We ran the RPA on formation and cohesion (on r2SCAN's orbitals) on Bi$_4$As$_3$Se [Pm, No. 6] and found that its formation energy by the RPA is -0.03 eV per atom and its cohesive energy by the RPA is 2.65 eV per atom.